r2SCAN meta-GGA run on chalcopyrite ZnGeP2 (space group I-42d), (110) surface, ending in ZnGeP2 over ZnGeP2 finished: change in distance of the outermost Zn atoms from the slab midplane on relaxation = -0.40 angstrom, change in distance of the outermost Ge atoms from the slab midplane on relaxation = -0.42 angstrom
B3LYP run on trippkeite (CuAs2O4) finished: ΔEf = -1.1 eV per atom
r2SCAN with HSE06 band edges run on CsScMo2O8 (space group P-3m1), O vacancy, site 6i at 0.17 0.83 0.35, in the growth that favours it most (remark: further charges may be stable) finished: E_f(q = +2, EF = E_VBM) = -4.58 eV, E_f(q = +1, EF = E_VBM) = -1.68 eV, E_f(q = 0, EF = E_VBM) = 2.68 eV
r2SCAN+U+rVV10 shifted to the HSE06 gap run on potassium tin vanadium fluoride (KSn2VF8) (space group P-1) finished: direct optical absorption onset E_onset at 1 μm⁻¹ = 3.58 eV, calculated optical absorption onset relative to Eg = 0.13 eV, direct optical absorption onset E_onset at 10 μm⁻¹ = 5.43 eV, α_dir(589 nm) = 0.00 per μm, ideal PCE at 0.5 μm absorber thickness (direct transitions only) = 0.3 %
PBEsol+DMFT run on RuNi3Pt2 (space group P3m1) finished: largest lasting magnetic moment of any d shell in the paramagnetic regime = 0.417 μ_B, largest instantaneous d-electron local moment = 1.583 μ_B, ratio of the quasiparticle effective mass to the band mass = 2.009
r2SCAN meta-GGA run on BaV10S16 (space group P-1) finished: main component Vzz of the EFG tensor at Ba = -5.62 ×10²¹ V/m², (Vxx − Vyy)/Vzz at the Ba site = 0.36, unsigned quadrupole coupling constant (QCC) of Ba = 32.1 MHz, highest NQR transition frequency for Ba = 16.4 MHz
r2SCAN with HSE06 band edges run on double perovskite MoCaSr2O6, lithium-on-strontium substitution (Li_Sr) finished: N_unpaired (q = +1) = 0.00, N_unpaired (q = 0) = 1, N_unpaired (q = -1) = 0.00
DFT-LDA run on In6AlP7 (space group R3m) (remark: doubtful: it includes the strain energy of another functional's geometry) finished: ΔEf = -0.3 eV per atom
r2SCAN+rVV10 run on C17H13F4NOS (space group P-1) finished: Bader partial charge averaged over C sites = 0.24 e, Bader partial charge averaged over H sites = 0.08 e, Bader partial charge averaged over O sites = -1.25 e, Bader partial charge averaged over N sites = -1.28 e, Bader partial charge averaged over S sites = 0.13 e, Bader partial charge averaged over F sites = -0.68 e
HISS run on Mn-Sn compound MnSn (space group P2_13), with the lattice vectors of MnGe finished: mean density of states in a window of roughly ±0.2 eV centred on EF = 0.458 states/eV per atom, spin polarisation near the Fermi level = -30.69 %, maximum spin magnetic moment on a single atom = 4.026 μ_B
r2SCAN meta-GGA run on Sr-Mg-Zn compound SrMg3Zn (space group P2_1/m) finished: Bader partial charge averaged over Sr sites = 1.24 e, Bader partial charge averaged over Mg sites = 0.43 e, Bader partial charge averaged over Zn sites = -2.53 e
r2SCAN meta-GGA run on Pr-Pd-In compound Pr2Pd2In (space group P4/mbm) finished: free-carrier plasma energy without interband screening = 3.56 eV, smallest principal Drude plasma energy ħω_p = 3.38 eV, lowest plasmon frequency = 10.45 eV, −Re(ε)/Im(ε) at a wavelength of 633 nm = 0.08, fraction of incident sunlight absorbed by an opaque specimen = 42 %, luminous transmittance of a 10 nm thick film = 31 %
HSE06 hybrid DFT run on double perovskite InOsCa2O6 (remark: not the ground state) finished: calculated largest gap near EF = 2.078 eV, calculated HOMO-LUMO energy gap ΔEHL = 2.078 eV, maximum spin magnetic moment on a single atom = 1.693 μ_B
r2SCAN meta-GGA run on Ca-Rh compound Ca4Rh3 (space group C2/c) finished: elastic stiffness constant C11 = 81.0 GPa, elastic stiffness constant C12 = 26.6 GPa, elastic stiffness constant C13 = 38.3 GPa, elastic stiffness constant C22 = 62.4 GPa, elastic stiffness constant C23 = 34.6 GPa, elastic stiffness constant C33 = 79.3 GPa
r2SCAN+rVV10 run on Rb4AsBr3 (space group P2_1) finished: ΔEf = -1.6 eV per atom
PBEsol with spin–orbit coupling run on PtSbS (space group P2_13) finished: superconducting Tc for a Coulomb pseudopotential of 0.10 = 3.4 K, superconducting Tc for a Coulomb pseudopotential of 0.16 = 1.4 K
r2SCAN+rVV10 run on C18H24N6NiS4 (space group C2) finished: formation energy relative to the convex hull = 217 meV/atom, atomization energy per atom = 4.58 eV per atom, density = 1.61 g/cm^3
HSE06 hybrid DFT run on C2H3ON5 (space group P2_1/m) finished: calculated minimum direct band gap = 5.25 eV, calculated Eg^SOC = 5.22 eV
r2SCAN+rVV10 with HSE06 band edges run on ZnPS3 on MoS2 (remark: this method failed a lab check: barrier for holes) finished: valence band offset Ev(MoS2) − Ev(ZnPS3) = 0.560 eV
r2SCAN with spin–orbit coupling run on La3FeIn3Ge2 (space group P-62m) finished: orbital moment μL of La for b-axis magnetisation = -0.003 μ_B, orbital moment μL of Fe for b-axis magnetisation = 0.068 μ_B, orbital magnetic moment of iron with spins along [210] = 0.067 μ_B
r2SCAN meta-GGA run on amorphous Hf55Zr45 oxide (remark: a learned potential made the glass) finished: static dielectric constant = 20.394
r2SCAN meta-GGA run on Cr2GeC (space group R-3m) finished: NN Cr–C separation = 2.02 angstrom, NN Cr–Ge separation = 2.68 angstrom
r2SCAN meta-GGA run on Fe2P3S (space group Pm) finished: logarithmic derivative of the magnetic moment with respect to volume = 3.03, bulk modulus (K) = 153 GPa
HSE06 hybrid DFT run on In2LiAsO6 (space group R3) finished: calculated energy band gap = 3.7 eV